[r²SCAN shifted to the HSE06 gap] rubidium silver copper fluoride RbAgCuF6 (space group C2): refractive index at long wavelengths = 1.61, electronic permittivity = 2.59, refractive index at 589 nm = 1.68, birefringence at long wavelengths = 0.173, birefringence at 589 nm = 0.227, onset of direct absorption at 1 per μm = 2.64 eV
[HSE] Fr2AgFeF6 (space group Fm-3m): computed band gap = 4.04 eV
[rev-vdW-DF2] tin zinc sulfide SnZnS2 (space group R3m), under biaxial strain of -0.75% in the (0001) plane: energy relative to the unstrained cell = 0.965 meV/atom, mean in-plane stress, positive in tension = -0.824 GPa
[r²SCAN+rVV10] Hf(0001) bonded to orthorhombic perovskite-structured SrHfO3(001): spacing = 1.33 Å
[r²SCAN] Sn5As4P (space group I4/mmm): states at Fermi level with spin-orbit coupling = 0.32 per eV per atom
[r²SCAN] MgAuGa2 (space group Cmcm): mean Bader basin volume (Mg) = 6.7 Å³, mean Bader basin volume (Au) = 28.0 Å³, mean Bader basin volume (Ga) = 18.5 Å³
[r²SCAN] intermetallic Fe4Ni5Rh4 (space group I4/m): net magnetic moment = 1.51 μB/atom
[HSE] potassium silver mercury chloride K2Ag2HgCl6 (space group C2/m): computed least direct gap = 3.47 eV, computed band gap with spin-orbit coupling = 3.23 eV, computed least direct gap with spin-orbit coupling = 3.45 eV